Computed values

Calculations on Sc3InGaN5 (Imm2) with DFT (r2SCAN) yield a lowest zone-centre optic mode frequency (negative when imaginary) of -75.96 cm^-1.
With DFT (r2SCAN), we obtain for Ba3In2O5Cl2 (I4/mmm) a magnetic moment per atom of 0.00 μ_B/atom.
With DFT (r2SCAN), we obtain for SrRh2IrGa4 (R-3m) a product of resistivity and electron mean free path along the least favourable axis of 111 ×10⁻¹⁶ Ω m².
Calculations on Cd6SeS3Te2 (C2) (+1.2% shear strain between [100] and [010]) with DFT (PBEsol) yield a lowest zone-centre optic mode frequency (negative when imaginary) of 35.43 cm^-1.
With MACE-MPA-0 (machine-learned potential), we obtain for GdDyH6 (P-6m2) (1 + 1 superlattice) a bulk modulus K of 90 GPa.
Calculations on (NH4)2CrF5·6H2O (P-3c1) with hybrid DFT (HSE06) yield a calculated bandgap energy of 6.00 eV.
With GW (G₀W₀@HSE06), we obtain for Rb2CuAuC4 (Pmmm) (at 1.5 GPa) a calculated direct band gap of 3.480 eV.
Calculations on rock-salt ThP with DFT (r2SCAN) yield a formation energy of -1.74 eV per atom. As measured, it has a formation enthalpy of -83.2 kcal/mol (single crystal, 298 K).
Calculations on AgAu2Al (P63/mmc) with DFT (LDA) yield a volume of 17.1 Å^3/atom.
With DFT (r2SCAN), we obtain for Cu (Fm-3m) a SC transition temperature (mu star = 0.10) of 0.00 K and a SC transition temperature (mu star = 0.16) of 0.00 K.
With DFT (r2SCAN), we obtain for Ni7AlSb2P2 (I4/mmm) a lightness (L*) of 83, an a* of 3, a CIE 1976 b* coordinate of 3 and a C* value in CIELAB color space of 4.
Calculations on Ir2CoNiAl4 (P4mm) with PBEsol+SOC yield a near-Fermi-level density of states (DOS, window half-width ≈ 0.2 eV) of 0.353 states/eV per atom, a largest local spin magnetic moment μ_spin of 0.507 Bohr magnetons and a largest single-atom μ_orb (magnitude) of 0.020 Bohr magnetons.
With r²SCAN+rVV10 and r²SCAN, we obtain for KSnSb (P6_3mc) an elastic constant C11 of 52.7 GPa, an elastic constant C12 of 17.9 GPa, an elastic constant C13 of 15.1 GPa, an elastic constant C33 of 35.4 GPa and an elastic constant C44 of 16.3 GPa.
With r²SCAN+rVV10, we obtain for BaZnBi3 (Pmn2_1) a R at λ = 450 nm of 47 %, a R at λ = 550 nm of 52 %, a R at λ = 633 nm of 54 % and a R at λ = 650 nm of 55 %.
Calculations on hole transport in C6H12CaO14P2 (P-1) with r²SCAN + SOC (remark: The holes are so heavy that they may hop rather than move in bands, which the calculation assumes) yield a Seebeck coefficient (1e+18 cm⁻³ doping, 300 K) of 794 uV/K, a Seebeck coefficient (1e+19 cm⁻³ doping, 300 K) of 595 uV/K, a Seebeck coefficient (1e+20 cm⁻³ doping, 300 K) of 396 uV/K and a Seebeck coefficient (1e+21 cm⁻³ doping, 300 K) of 195 uV/K.
Calculations on CdZnTe2 (R3m) (+2.25% shear strain between [1-100] and [0001]) with DFT (PBEsol) yield a ΔE vs. the undeformed cell of 0.769 meV per atom and a shear stress of 0.349 GPa.
With DFT (r2SCAN), we obtain for the ZrSi/CdS (000-1) metal-semiconductor junction a γ_int of -0.47 J m-2.
Calculations on Y3Mg3PtCuGa (P-6) with DFT (r2SCAN) yield a spectral width of the indefinite-permittivity range of 0.00 eV and an avg. Im ε_inter for λ from 800 to 2500 nm of 35.
Calculations on C30H41KO6Si (R3m) with r²SCAN+rVV10 yield a calculated bandgap energy of 3.05 eV.
With DFT (r2SCAN), we obtain for La3NiInS7 (P63) a thermal pressure coefficient along the a axis at room temperature of 1.5 MPa/K, a temperature derivative of thermal pressure in the b direction at room temperature of 1.5 MPa/K and a c-axis thermal pressure coefficient at room temperature of 1.6 MPa/K.
With r²SCAN+rVV10, we obtain for BaP (Pbca) a Vzz at the Ba nucleus of 9.05 ×10²¹ V/m², an EFG asymmetry parameter η at the Ba site of 0.22, an absolute value of eQV_zz/h at the barium nucleus of 51.7 MHz, a position of the highest-frequency peak in the barium NQR spectrum of 26.0 MHz, a Vzz at the P nucleus of 9.47 ×10²¹ V/m² and an EFG asymmetry parameter η at the P site of 0.18.
With DFT (r2SCAN), we obtain for Mn2PdCuSb2 (R3m) an absolute value of eQV_zz/h at the copper nucleus of 3.57 MHz and a position of the highest-frequency peak in the copper NQR spectrum of 1.79 MHz.
With DFT (r2SCAN), we obtain for YNi6Ge4 (P-6m2) an ε′(633 nm) of 0.21 and an imaginary part of the dielectric function at 633 nm of 20.
Calculations on glassy silicon magnesium oxynitride (Si0.87Mg0.13O0.877N0.662) with r²SCAN+rVV10 (remark: a learned potential made the glass) yield a clamped-ion relative permittivity of 3.04 and a static relative permittivity of 6.96.
Calculations on Ag2Ni3Cl8 (C2/m) with r²SCAN+U yield a hole effective mass along the b axis of 1.4 m0, an a-axis hole mass mh,a of 2.8 m0 and a mh* (⊥ ab plane) of 43 m0.
Calculations on Ba3SnS4 (Pm-3m) with DFT (r2SCAN) yield a magnetic moment per atom of 0.00 μ_B/atom.
With r²SCAN+rVV10, we obtain for As3Se4 (R-3m) a crystallographic density Dx of 5.65 g/cm3, an atomisation energy per atom of 2.85 eV per atom and a DOS at the Fermi level of 0.443 per eV per atom.
With hybrid DFT (HSE06), we obtain for InAlP2 (I-42d) (+1.5% biaxial strain in the (001) plane) (remark: without LO-TO splitting) a highest-frequency Γ mode without LO–TO splitting of 432 cm^-1.
With r²SCAN with HSE06 band edges, we obtain for a C-for-N substitution in ZnGa3ON3 (P1) (site 1a at 0.49 0.5 0.19) a (0/-) acceptor level above the valence band of 1.00 eV and a (0/-) acceptor level below the conduction band of 1.61 eV.
With DFT (r2SCAN), we obtain for Ca3MgAl (Pm-3m) an imaginary part of the interband dielectric function at 3 eV of 5.6 and an imaginary part of the interband dielectric function at 5 eV of 2.3.
Calculations on Rb3Ag3As2 (R-3m) with TASK yield a calculated bandgap energy of 2.15 eV.
With DFT (r2SCAN), we obtain for SnVS2 (R-3m) an elastic constant C11 of 99.3 GPa, an elastic constant C12 of 31.9 GPa, an elastic constant C13 of 33.9 GPa, an elastic constant C33 of 179 GPa, an elastic constant C44 of 12.8 GPa and an elastic constant C14 of -0.4 GPa.